DFT results

- CrV2CN2 [I4/mmm], on the lattice of CrNb2CN2: v2-sregTM (remark: doubtful) electronic density of states near the Fermi level (within about 0.2 eV) 0.597 states/eV per atom, spin polarisation near the Fermi level -36.74 %, maximum local spin moment 2.267 μB